Calculations on Sc8Ru2Sn (Imm2, No. 44) with DFT (r2SCAN) yield a formation energy of -0.40 eV per atom.
With r2SCAN with HSE06 band edges, we obtain for the β-Ga2O3(010)–TiAl2 interface (remark: this method failed its lab check) an electron barrier of 0.00 eV and a hole barrier of 4.18 eV.